formula; symmetry; method; result
TaRu3TiSr5BaO18; R3; r2SCAN; unit cell volume (hexagonal axes, 87 atoms) 1121 Å³
Al3MgB8; Pmmm; r2SCAN; unit cell volume (Z = 1) 103.1 Å³
SnInAu; Cm; LDA; "unit cell volume 136.4 Å³; number of formula units Z 2"
β-lithium arsenate; -; r2SCAN+rVV10; unit cell volume (16 atoms) 163.7 Å³
Ni3InSnS2; R-3m; r2SCAN; unit cell volume (hexagonal axes, Z = 3) 336.6 Å³
Na2ReBr6; P-31m; r2SCAN+rVV10; "unit cell volume 266.4 Å³; number of atoms in the cell 9; volume per atom 29.60 Å³"
PrSe2H; P63/m; r2SCAN; "unit cell volume (Z = 6) 538.3 Å³; volume per atom 22.43 Å³"
CuCaRb2F6; P4/mmm; r2SCAN; "unit cell volume 155.5 Å³; number of formula units Z 1"
RbAgScBr6; P312; r2SCAN+rVV10; unit cell volume (Z = 1) 306.1 Å³
Mg3Zn2Te5; I-4m2; PET-OMAD-S+D3(BJ) (machine-learned potential); "unit cell volume 598.8 Å³; number of formula units Z 2"
Pt7Sr3Si2; R-3m; r2SCAN; "unit cell volume (hexagonal axes) 683.6 Å³; number of atoms in the cell 36"
antifluorite potassium sulfide; -; PET-OMAD-S (machine-learned potential); unit cell volume (Z = 4) 394.6 Å³
V2CSn MAX phase; -; PET-MAD-S 1.6 (machine-learned potential); unit cell volume (8 atoms) 107.4 Å³
LaMg2Ca; Fm-3m; HSE06; unit cell volume (Z = 4) 506.1 Å³
SnGe7C4; Cm; MACE-MPA-0 (machine-learned potential); "unit cell volume 392.0 Å³; number of formula units Z 2"
CaAg5Mg; I-4m2; PBEsol; unit cell volume (14 atoms) 268.6 Å³
MgNb3Ru4; I4/mmm; r2SCAN; "unit cell volume 246.4 Å³; number of formula units Z 2"
GaSrB2O6; R-3; r2SCAN; unit cell volume (hexagonal axes, Z = 3) 339.7 Å³
TaHfSi; Ima2; HSE06; "unit cell volume (12 atoms) 206.2 Å³; volume per atom 17.19 Å³"
Ga2BiLaO6; P-3m1; PBEsol; "unit cell volume 137.3 Å³; number of atoms in the cell 10; volume per atom 13.73 Å³"
Pb2P2Te5; P-3m1; rVV10; unit cell volume (Z = 1) 275.6 Å³
CrW2Mo2O15; P-1; r2SCAN+rVV10; unit cell volume (Z = 2) 525.2 Å³
TaCo5; F-43m; r2SCAN; "unit cell volume (24 atoms) 285.8 Å³; volume per atom 11.91 Å³"
Hf2CaSnO6; Amm2; PBE; "unit cell volume 288.5 Å³; number of formula units Z 2"
Cs3RbK2As2; P3m1; PET-MAD-S 1.6 (machine-learned potential); "unit cell volume 347.8 Å³; number of atoms in the cell 8"
AgVOF4; P21/c; r2SCAN; unit cell volume (Z = 4) 365.1 Å³
Sc5Cs4S10; C2/m; r2SCAN; unit cell volume (38 atoms) 1018 Å³
ZnSiN2; P-6m2; PBEsol; unit cell volume (Z = 1) 45.67 Å³
TlPuGeS4; P-1; r2SCAN+rVV10; unit cell volume (14 atoms) 353.2 Å³
NiCaAs; P63/mmc; r2SCAN; "unit cell volume 115.8 Å³; number of atoms in the cell 6; volume per atom 19.30 Å³"
BiCuMgK3O6; C2; r2SCAN; "unit cell volume (Z = 2) 327.0 Å³; volume per atom 13.63 Å³"
Ba2Ca2TlSb; P4mm; r2SCAN; unit cell volume (6 atoms) 233.2 Å³